TiGeTe$_6$ [C2/m, No. 12], N substituting for Te, Wyckoff position 4i (0.37, 0, 0.54) / DFT-HSE06 / transition level above valence band (0/-1) 0.00 eV / transition level below conduction band (0/-1) 0.56 eV
HfZrO$_4$ (HZO) [Pc, No. 7], complex formed by Sc substituting for Hf and Ti substituting for Hf, ordered alloy / DFT-HSE06 (remark: the host may rearrange around Sc_Hf–Ti_Hf(+1); the host may rearrange around Sc_Hf–Ti_Hf(+2)) / transition level above valence band (+2/+1) 0.43 eV / transition level below conduction band (+2/+1) 5.16 eV
non-crystalline InGaZnO$_4$, Pb substituting for Ga, site average / DFT-HSE06 (remark: this method failed its lab check; a learned potential made the glass) / transition level above valence band (+1/0) 2.27 eV / transition level below conduction band (+1/0) 0.42 eV / transition level above valence band (0/-1) 1.73 eV / transition level below conduction band (0/-1) 0.96 eV / transition level above valence band (+1/-1) 2.00 eV / transition level below conduction band (+1/-1) 0.69 eV
Al$_2$Se$_3$ (aluminum selenide) [Cc, No. 9], Se on the Al site, site 4a: 0.03 0.25 0.5 / r2SCAN+rVV10 with HSE06 band edges / transition level above valence band (+3/+1) 0.08 eV / transition level below conduction band (+3/+1) 2.89 eV / transition level above valence band (0/-1) 1.04 eV / transition level below conduction band (0/-1) 1.93 eV / transition level above valence band (-1/-2) 2.02 eV / transition level below conduction band (-1/-2) 0.95 eV
AgCuAl2Se4 [I-42m], Cu on Al's site / DFT-HSE06 / transition level above valence band (-1/-2) 0.89 eV / transition level below conduction band (-1/-2) 0.86 eV
ferroelectric lithium niobate [R3c, No. 161], Ru substituting for Nb / r2SCAN with HSE06 band edges / transition level above valence band (+1/0) 1.71 eV / transition level below conduction band (+1/0) 3.32 eV / transition level above valence band (0/-1) 3.19 eV / transition level below conduction band (0/-1) 1.84 eV
amorphous In2O3, interstitial Cu, mean over sites / DFT-HSE06 (remark: this method failed its lab check; a learned potential made the glass) / transition level above valence band (+3/+2) 0.57 eV / transition level below conduction band (+3/+2) 1.55 eV
AlN (aluminum nitride), complex formed by Ca substituting for Al and Zn substituting for Al / DFT-HSE06 / transition level above valence band (+1/0) 0.41 eV / transition level below conduction band (+1/0) 5.19 eV / transition level above valence band (0/-1) 0.91 eV / transition level below conduction band (0/-1) 4.69 eV / transition level above valence band (-1/-2) 1.98 eV / transition level below conduction band (-1/-2) 3.62 eV
wurtzite GaAs [P63mc], C on As's site / r2SCAN with HSE06 band edges / transition level above valence band (0/-1) 0.04 eV / transition level below conduction band (0/-1) 1.31 eV [expt.: GaAs (F-43m): defect level above the valence band 0.026 eV (for C, shallow acceptor), defect level above the valence band 26.7 meV (for C, acceptor on As site, ground state)]
Ag$_2$InGaO$_4$ [P-3m1, No. 164], vacant Ag site / r2SCAN with HSE06 band edges / transition level above valence band (0/-1) 0.11 eV / transition level below conduction band (0/-1) 1.64 eV
SrIn$_2$S$_4$ (strontium indium sulfide) [Fddd, No. 70], vacant In site, 32h site at (0.09, 0, 0.95) / r2SCAN+rVV10 with HSE06 band edges (remark: further charges may be stable) / transition level above valence band (-1/-2) 2.04 eV / transition level below conduction band (-1/-2) 1.17 eV / transition level above valence band (-2/-3) 2.12 eV / transition level below conduction band (-2/-3) 1.10 eV
diamond (carbon), complex formed by a substitutional P atom and interstitial H / DFT-HSE06 / transition level above valence band (+1/0) 1.59 eV / transition level below conduction band (+1/0) 3.72 eV
ZnRhF5 [C2/c], Al on Zn's site / r2SCAN with HSE06 band edges (remark: further charges may be stable) / transition level above valence band (+1/0) 1.98 eV / transition level below conduction band (+1/0) 1.25 eV
BaSi4O9 [P-6c2], interstitial Si / DFT-HSE06 (remark: further charges may be stable) / transition level above valence band (+4/+2) 1.72 eV / transition level below conduction band (+4/+2) 4.46 eV / transition level above valence band (+2/+1) 3.14 eV / transition level below conduction band (+2/+1) 3.05 eV / transition level above valence band (+1/0) 4.56 eV / transition level below conduction band (+1/0) 1.63 eV
Sr$_2$CaWO$_6$ [P2$_1$/c, No. 14], vacant O site, Wyckoff 4e, x = 0.27, y = 0.73, z = 0.45 / DD-RSH-CAM (remark: further charges may be stable) / transition level above valence band (+2/+1) 4.63 eV / transition level below conduction band (+2/+1) 1.37 eV / transition level above valence band (+1/0) 5.10 eV
Tb$_3$WO$_6$(BO$_3$) [P6$_3$, No. 173], vacant Tb site / r2SCAN with HSE06 band edges (remark: further charges may be stable; 4f levels left out) / transition level above valence band (+2/+1) 1.43 eV / transition level below conduction band (+2/+1) 3.43 eV / transition level above valence band (+1/-1) 1.51 eV / transition level below conduction band (+1/-1) 3.35 eV / transition level above valence band (-2/-3) 2.09 eV / transition level below conduction band (-2/-3) 2.77 eV
Li$_5$ReO$_6$ [C2/m, No. 12], Mg substituting for Li, 4g site at (0, 0.32, 0) / r2SCAN with HSE06 band edges (remark: further charges may be stable; Its formation energy is below zero at every Fermi level, so either the crystal takes up this defect in bulk, or a competing phase that would limit it isn't listed) / transition level above valence band (+1/0) 2.68 eV / transition level below conduction band (+1/0) 0.92 eV
ZnBe$_3$Se$_4$ [P-43m, No. 215], F substituting for Se / DFT-HSE06 / transition level above valence band (+1/-1) 2.25 eV / transition level below conduction band (+1/-1) 1.31 eV
orthorhombic yttrium tungstate [Pbcn, No. 60], F substituting for O, crystallographic site 8d, x/a = 0.24, y/b = 0.18, z/c = 0.48 / r2SCAN with HSE06 band edges / transition level above valence band (+1/0) 4.26 eV / transition level below conduction band (+1/0) 1.90 eV / transition level above valence band (0/-1) 5.29 eV
orthorhombic-I hafnium oxide [Pbca, No. 61], C substituting for O, Wyckoff position 8c at (0.13, 0.71, 0.37) / DFT-HSE06 / transition level above valence band (+4/+3) 2.33 eV / transition level below conduction band (+4/+3) 3.64 eV / transition level above valence band (+3/+2) 2.94 eV / transition level below conduction band (+3/+2) 3.03 eV / transition level above valence band (+2/+1) 3.04 eV / transition level below conduction band (+2/+1) 2.93 eV
AgMg$_2$InTe$_4$ [I-42m, No. 121], Mg on the In site / DFT-HSE06 / transition level above valence band (0/-1) 0.15 eV / transition level below conduction band (0/-1) 1.91 eV
Ba5SnTe6 [C2/m], N on Te's site, site 4i at 0.26 0 0.74 / r2SCAN+rVV10 with HSE06 band edges (remark: further charges may be stable) / transition level above valence band (+3/0) 0.44 eV / transition level below conduction band (+3/0) 1.86 eV / transition level above valence band (0/-1) 0.74 eV / transition level below conduction band (0/-1) 1.56 eV
BaSi$_6$N$_8$ [Imm2, No. 44], vacant Si site, Wyck. 4d, x/a = 0, y/b = 0.37, z/c = 0.48 / r2SCAN with HSE06 band edges / transition level above valence band (+4/+2) 0.45 eV / transition level below conduction band (+4/+2) 4.07 eV / transition level above valence band (+2/+1) 0.82 eV / transition level below conduction band (+2/+1) 3.70 eV / transition level above valence band (-1/-2) 1.92 eV / transition level below conduction band (-1/-2) 2.59 eV
MgZnSe$_2$ [R3m, No. 160], Se interstitial / DFT-HSE06 / transition level above valence band (+2/+1) 0.23 eV / transition level below conduction band (+2/+1) 2.54 eV / transition level above valence band (+1/0) 0.47 eV / transition level below conduction band (+1/0) 2.30 eV
CaGe2O5 [Pbam], interstitial O / r2SCAN with HSE06 band edges (remark: further charges may be stable) / transition level above valence band (+1/0) 1.31 eV / transition level below conduction band (+1/0) 3.57 eV / transition level above valence band (0/-1) 2.78 eV / transition level below conduction band (0/-1) 2.09 eV / transition level above valence band (-1/-2) 3.13 eV / transition level below conduction band (-1/-2) 1.75 eV
RbAgSe$_4$ [P2$_1$2$_1$2$_1$, No. 19], Sb substituting for Se, site 4a: 0.14 0.36 0.82 / DFT-HSE06 / transition level above valence band (+1/0) 0.58 eV / transition level below conduction band (+1/0) 1.37 eV / transition level above valence band (0/-1) 1.17 eV / transition level below conduction band (0/-1) 0.77 eV
Sr2P2S6 [P21/c], N on S's site, site 4e at 0.09 0.2 0.94 / r2SCAN with HSE06 band edges / transition level above valence band (+1/0) 0.65 eV / transition level below conduction band (+1/0) 3.62 eV / transition level above valence band (0/-1) 1.27 eV / transition level below conduction band (0/-1) 3.00 eV
Ag3HfF7 [Cm], Ag vacancy, site 4b at 0.01 0.21 0.6 / DFT-HSE06 (remark: further charges may be stable) / transition level above valence band (0/-1) 0.80 eV / transition level below conduction band (0/-1) 2.69 eV
ZnIn$_2$Se$_2$S$_2$ [P1, No. 1], vacant In site, site 1a: 0.5 0.49 0.0 / DFT-HSE06 (remark: further charges may be stable) / transition level above valence band (-2/-3) 1.93 eV / transition level below conduction band (-2/-3) 0.25 eV
AgCdInSe$_3$ [Cm, No. 8], Ag on the Cd site / DFT-HSE06 / transition level above valence band (0/-1) 0.06 eV / transition level below conduction band (0/-1) 0.68 eV
MgPt$_3$O$_6$ [Cmmm, No. 65], vacant O site, 8p position with fractional coordinates 0.21, 0.37, 0 / DD-RSH-CAM (remark: further charges may be stable) / transition level above valence band (0/-1) 0.35 eV / transition level below conduction band (0/-1) 1.13 eV
InGaO3 [R-3], Mg on In's site / DD-RSH-CAM (remark: further charges may be stable) / transition level above valence band (0/-1) 1.91 eV / transition level below conduction band (0/-1) 2.58 eV